InAs(110) on top of ZnSnSb2(110) was studied in r2SCAN+rVV10 (remark: not checked against measurements), where its band offset VBM(InAs) − VBM(ZnSnSb2) equals -0.65 eV and its band offset CBM(InAs) − CBM(ZnSnSb2) equals -0.67 eV.